Calculated properties

As1 Co1 Fe1 (#189) was studied in TM, where its computed band gap equals 0.00 eV.

Within isotropic Eliashberg theory in r2SCAN, La1 Sr2 (#129) (spin-orbit: if heavy) is found to have a superconducting temperature by isotropic Eliashberg theory in r2SCAN, with any correction for spin-orbit coupling of 0.5 K.

NbCoSn half-Heusler was studied in r²SCAN, where its largest shear thickness coupling k2 equals 10.0 %, its largest clamped film e31f equals 2.02 C/m² and its largest harvesting figure equals 12.9 GPa.

Within r2SCAN shifted to the HSE06 gap + spin-orbit coupling, Br1 I1 K1 (#139) is found to have a refractive index at long wavelengths of 2.06, an electronic permittivity of 4.23, a refractive index at 589 nm of 2.30, a birefringence at long wavelengths of 1.020, a birefringence at 589 nm of 1.498 and an onset of direct absorption at 1 per μm of 2.78 eV.

The (11$\bar{2}$0) face of ordered Cd$_{0.8}$Zn$_{0.2}$Se$_{0.4}$Te$_{0.6}$ (#160) (8.8 Å slab) was studied in PET-OMat-S+D3(BJ) (machine-learned potential), where its surface energy equals 0.37 J/m².

V$_{\mathrm{Cr}}$ in SrCrO$_4$ (strontium chromate(VI)) (#88) (under the most favorable growth conditions for the defect) was studied in r2SCAN with HSE06 band edges, where its formation energy with Fermi level in mid gap equals 3.94 eV.

Within r²SCAN, Au1 Sn1 (#139) is found to have a states at the Fermi level of 0.45 per eV per atom.

Within r²SCAN, In1 Sc1 Zn2 (#63) is found to have a reflectance (450 nm) of 56 %, a reflectance (550 nm) of 62 %, a reflectance (633 nm) of 60 % and a reflectance (650 nm) of 60 %.

C2 Nb3 (#164) was studied in r²SCAN, where its mean interband ε2 from 800 to 2500 nm equals 44.

Within MS1, Ag1 O6 V2 (#2) is found to have a largest spin moment on one atom of 0.486 μB.

Within r2SCAN+rVV10, IrI₃ (R-3) is found to have an energy above hull of 0.0 meV/atom, a cohesive energy of 3.18 eV/atom, a density of 7.26 g/cm³ and a formation energy with spin-orbit coupling of -0.167 eV/atom. Measurements on IrI3 (monoclinic, C2/m) find a density of 7.4 g/cm³.

Cu4 Mn1 Te4 (#121) was studied in HSE03, where its computed band gap equals 0.00 eV.

Na1 O6 Pb2 Rh1 (#146) was studied in r²SCAN, where its wavelength (dip in reflectance) equals 710 nm and its reflectance (dip in reflectance) equals 22 %.

Within GGA-PBEsol, C1 Cr2 Ge1 Th1 (#63) is found to have a bulk modulus of 159 GPa.

a fcc Pb(110)/rhombohedral GeTe(11$\bar{2}$0) junction was studied in r2SCAN+rVV10 (remark: this method failed a lab check: work of separation), where its work of separation equals 0.622 J/m².

Hole transport in KBe$_2$(BO$_3$)F$_2$ (potassium beryllium fluoroborate) (#167) was studied in HSE06 + spin-orbit coupling, where its Seebeck coefficient at 600 K (doping 1e+18 per cm³) equals 781 μV/K, its Seebeck coefficient at 600 K (doping 1e+19 per cm³) equals 583 μV/K, its Seebeck coefficient at 600 K (doping 1e+20 per cm³) equals 384 μV/K and its Seebeck coefficient at 600 K (doping 1e+21 per cm³) equals 188 μV/K.